Cs2CdZnF6 [P4/mmm], P4/mmm order with 67% unlike pairs by DFT (PBEsol) → energy relative to the Fm3̄m ordering 7.783 meV/atom